{"compound": "Cs2Sb3Te6", "space_group": "C2/m", "method": "r²SCAN+rVV10", "unscreened plasma frequency along a [eV]": 2.28, "plasma frequency along the b axis [eV]": 2.27, "c-axis plasma frequency [eV]": 0.72, "intraband plasma frequency maximised over crystal directions [eV]": 2.28}